First-principles data

| Formula | Method | Remark | Result |
|---|---|---|---|
| Fm-3m Li2S(110) on I-42d CuAlSe2(110) | r2SCAN+rVV10 with HSE06 band edges | - | band offset VBM(Li<sub>2</sub>S) − VBM(CuAlSe<sub>2</sub>) -1.57 eV; band offset CBM(Li<sub>2</sub>S) − CBM(CuAlSe<sub>2</sub>) 0.445 eV |
| cubic BaZrO<sub>3</sub>(110)/cubic CdS(110) heterojunction | r2SCAN+rVV10 with HSE06 band edges | - | band offset VBM(BaZrO<sub>3</sub>) − VBM(CdS) -1.24 eV; band offset CBM(BaZrO<sub>3</sub>) − CBM(CdS) 1.33 eV |
| antifluorite Mg<sub>2</sub>Si(110)/tetragonal CuInSe<sub>2</sub>(101) heterojunction | r2SCAN+rVV10 with HSE06 band edges | - | band offset VBM(Mg<sub>2</sub>Si) − VBM(CuInSe<sub>2</sub>) 0.601 eV; band offset CBM(Mg<sub>2</sub>Si) − CBM(CuInSe<sub>2</sub>) 0.397 eV |
| Fdd2 Ba3P4(010) on P-3m1 SrZn2P2(10-11) | r2SCAN+rVV10 with HSE06 band edges | - | band offset VBM(Ba<sub>3</sub>P<sub>4</sub>) − VBM(SrZn<sub>2</sub>P<sub>2</sub>) -0.27 eV; band offset CBM(Ba<sub>3</sub>P<sub>4</sub>) − CBM(SrZn<sub>2</sub>P<sub>2</sub>) -0.64 eV |
| monoclinic Ga<sub>2</sub>O<sub>3</sub>(100)/monoclinic Ba<sub>2</sub>ZnO<sub>3</sub>(001) heterojunction | r2SCAN+rVV10 with HSE06 band edges | - | band offset VBM(Ga<sub>2</sub>O<sub>3</sub>) − VBM(Ba<sub>2</sub>ZnO<sub>3</sub>) -0.90 eV; band offset CBM(Ga<sub>2</sub>O<sub>3</sub>) − CBM(Ba<sub>2</sub>ZnO<sub>3</sub>) -1.20 eV |
| tetragonal HgCdTe<sub>2</sub>(001) [zincblende (100)]/tetragonal Ba<sub>2</sub>ZnN<sub>2</sub>(001) heterojunction | r2SCAN+rVV10 with HSE06 band edges | - | band offset VBM(HgCdTe<sub>2</sub>) − VBM(Ba<sub>2</sub>ZnN<sub>2</sub>) -1.10 eV; band offset CBM(HgCdTe<sub>2</sub>) − CBM(Ba<sub>2</sub>ZnN<sub>2</sub>) -1.85 eV |
| R-3 SbI3(0001) on Fd-3m C(111) | r2SCAN+rVV10 with HSE06 band edges | - | band offset VBM(SbI<sub>3</sub>) − VBM(C) 0.597 eV; band offset CBM(SbI<sub>3</sub>) − CBM(C) -2.52 eV |
| zinc-blende ZnTe(110)/tetragonal InGaSb<sub>2</sub>(100) [zincblende (110)] heterojunction, lattice match 2 | r2SCAN+rVV10 | not checked against measurements | band offset VBM(ZnTe) − VBM(InGaSb<sub>2</sub>) -0.74 eV; band offset CBM(ZnTe) − CBM(InGaSb<sub>2</sub>) 0.99 eV |
| ferroelectric orthorhombic HfO<sub>2</sub>(210)/monoclinic ScAl<sub>3</sub>N<sub>4</sub>(010) [wurtzite (11-20)] heterojunction | r2SCAN+rVV10 with HSE06 band edges | - | band offset VBM(HfO<sub>2</sub>) − VBM(ScAl<sub>3</sub>N<sub>4</sub>) -1.61 eV; band offset CBM(HfO<sub>2</sub>) − CBM(ScAl<sub>3</sub>N<sub>4</sub>) -0.61 eV |
| cubic CaS(100)/cubic PtP<sub>2</sub>(100) heterojunction | r2SCAN+rVV10 with HSE06 band edges | - | band offset VBM(CaS) − VBM(PtP<sub>2</sub>) -0.493 eV; band offset CBM(CaS) − CBM(PtP<sub>2</sub>) 1.15 eV |
| chalcopyrite CuAlTe<sub>2</sub>(001)/monoclinic Li<sub>3</sub>TaO<sub>4</sub>(001) heterojunction | r2SCAN+rVV10 with HSE06 band edges | - | band offset VBM(CuAlTe<sub>2</sub>) − VBM(Li<sub>3</sub>TaO<sub>4</sub>) 1.59 eV; band offset CBM(CuAlTe<sub>2</sub>) − CBM(Li<sub>3</sub>TaO<sub>4</sub>) -2.46 eV |
| rhombohedral ZnSnF<sub>6</sub>(01-12)/trigonal GeO<sub>2</sub>(10-10) heterojunction | r2SCAN+rVV10 with HSE06 band edges | - | band offset VBM(ZnSnF<sub>6</sub>) − VBM(GeO<sub>2</sub>) -0.86 eV; band offset CBM(ZnSnF<sub>6</sub>) − CBM(GeO<sub>2</sub>) 0.03 eV |